Simulation summary

| Formula | Symmetry | System | Method | Remark | Result |
|---|---|---|---|---|---|
| SrMg2(PO4)2 | P-3 | at 300 K | r²SCAN | - | third- to second-order force ratio F<sub>3</sub>/F<sub>2</sub> in percent at classical thermal displacements 14 |
| Ba3ZnRu2O9 | P63/mmc | - | r²SCAN | - | oxygen 2p occupation number per atom 5.1; VBM-referenced center of mass of the occupied O 2p partial DOS -2.80 eV |
| Ca-Pd-Pb compound CaPdPb | P-62m, no. 189 | - | r²SCAN | - | electronic DOS at the Fermi energy 0.48 per eV per atom |
| CuY<sub>8</sub>Te<sub>4</sub>Se<sub>3</sub> | R-3m, no. 166 | - | r²SCAN+rVV10 | - | λ<sub>dip</sub> (reflectance) 510 nm; reflectance at the dip 21 % |
| titanium phosphide (Ti<sub>5</sub>P<sub>3</sub>) | P6<sub>3</sub>/mcm, no. 193 | - | r²SCAN | - | d<sub>NN</sub>(Ti–P) 2.46 Å; nearest-neighbour spacing d(Ti–Ti) 2.52 Å |
| diopside (MgCaSi<sub>2</sub>O<sub>6</sub>) | C2/c, no. 15 | oxygen vacancy (V<sub>O</sub>), 8f lattice site located at 0.14, 0.25, 0.68 | DD-RSH-CAM | further charges may be stable | (+2/0) transition level above the valence band 5.35 eV; (+2/0) transition level below the conduction band 3.89 eV |
| MgCdZn4O6 | P3 | - | r²SCAN | - | average electron effective mass 0.21 m₀ |
| ordered In<sub>0.75</sub>Al<sub>0.25</sub>As<sub>0.5</sub>Sb<sub>0.5</sub> | Pmm2, no. 25 | uniaxial strain ε = +1% along [010] | r²SCAN0 | - | calculated E<sub>g</sub> (direct) 1.401 eV |
| Co4Be3B | P4/mmm | - | GGA-PBEsol | the magnetic order is undecided | magnetic moment per atom 0.08 μB per atom |
| FrAlH4 | I41/amd | - | r²SCAN | - | average electron effective mass 0.64 m₀ |
| ordered Mg<sub>0.25</sub>Zn<sub>0.75</sub>Te(001) slab | I-42m, no. 121 | outermost layer half a layer of Zn, subsurface 2 Te | r²SCAN+rVV10 | - | specific surface energy 0.52 J/m^2 |
| calcium bismuth sulfide (CaBiS<sub>3</sub>) | C2/m, no. 12 | - | HSE | - | calculated bandgap energy 2.16 eV |